Simulation summary

Compound & Space group & Functional & Unit cell volume [Å³] & Number of atoms in the cell \\
\hline
NbWS$_{2}$Se$_{2}$ & P$\bar{6}$m2 & vdW-DF-cx & 118.3 & 6 \\